Simulation summary

EuAl2O(BO3)2 in R32 by r2SCAN => occupation n_5d per Eu atom 0.7, VBM-referenced center of mass of the occupied Eu 5d partial DOS -7.19 eV, occupation n_4f per Eu atom 7.0, VBM-referenced center of mass of the occupied Eu 4f partial DOS -0.04 eV, occupation n_3p per Al atom 0.7, VBM-referenced center of mass of the occupied Al 3p partial DOS -7.85 eV